{"formula": "Ga₂Si₂O₇", "sg": "C2/m, #12", "xc": "DFT (r2SCAN)", "net moment [μB per atom]": 0.00}
{"formula": "MnY₂Na₃Se₆", "sg": "C2/m, #12", "xc": "DFT (r2SCAN)", "net moment [μB per atom]": 0.33}
{"formula": "MgLi₄Si", "sg": "P6/mmm, #191", "xc": "DFT (r2SCAN)", "net moment [μB per atom]": 0.00}
{"formula": "W2O5", "sg": "C2/c", "xc": "DFT (r2SCAN)", "net moment [μB per atom]": 0.00}
{"formula": "FeOF", "sg": "Pmn21", "xc": "r²SCAN+U", "net moment [μB per atom]": 0.00}
{"formula": "(C6H4S4)(C6O2I4)", "sg": "P-1", "xc": "r²SCAN+rVV10", "net moment [μB per atom]": 0.00}
{"formula": "VCo2Ni", "sg": "R-3m", "xc": "DFT (r2SCAN)", "net moment [μB per atom]": 0.28}
{"formula": "C₁₆Co₂F₂₄Se₈", "sg": "P-1, #2", "xc": "DFT (r2SCAN)", "net moment [μB per atom]": 0.04}
{"formula": "TiLaSe₃", "sg": "Pnma, #62", "xc": "DFT (r2SCAN)", "net moment [μB per atom]": 0.00}
{"formula": "Bi₄CrTe₇", "sg": "C2/m, #12", "case": "-0.8% biaxial strain parallel to (010)", "xc": "hybrid DFT (HSE06)", "net moment [μB per atom]": 0.33}
{"formula": "Ni₃CoLa₆", "sg": "P2₁/c, #14", "xc": "DFT (r2SCAN)", "net moment [μB per atom]": 0.00}
{"formula": "Cs2VBr2Cl4", "sg": "I4/mmm", "xc": "r²SCAN+U+rVV10", "net moment [μB per atom]": 0.11}
{"formula": "CoFe₃B₂", "sg": "Fmm2, #42", "xc": "optB86b-vdW", "net moment [μB per atom]": 1.05}
{"formula": "CsLiNp2Te4", "sg": "Cmcm", "xc": "r²SCAN+rVV10", "net moment [μB per atom]": 0.00}
{"formula": "VCa₂O₃", "sg": "Immm, #71", "case": "+1.6% [010] uniaxial strain, lateral dimensions fixed", "xc": "HLE16", "net moment [μB per atom]": 0.00}
{"formula": "Cr₂HfN", "sg": "Cm, #8", "xc": "DFT (r2SCAN)", "remark": "doubtful", "net moment [μB per atom]": 0.59}